{"compound": "Sr2Mg4Ga3Al", "space_group": "P-4m2, #115", "method": "r2SCAN", "R(450 nm) [%]": 52, "R(550 nm) [%]": 52, "R(633 nm) [%]": 57, "R(650 nm) [%]": 55}
{"compound": "ordered RuGe0.5Si0.5", "space_group": "P4/mmm, #123", "method": "r2SCAN", "R(450 nm) [%]": 48, "R(550 nm) [%]": 42, "R(633 nm) [%]": 41, "R(650 nm) [%]": 41}
{"compound": "rock-salt YS", "space_group": "Fm-3m", "method": "r2SCAN", "R(450 nm) [%]": 45, "R(550 nm) [%]": 80, "R(633 nm) [%]": 87, "R(650 nm) [%]": 88}
{"compound": "V6RuRh", "space_group": "Cmmm, #65", "method": "r2SCAN", "R(450 nm) [%]": 58, "R(550 nm) [%]": 59, "R(633 nm) [%]": 68, "R(650 nm) [%]": 69}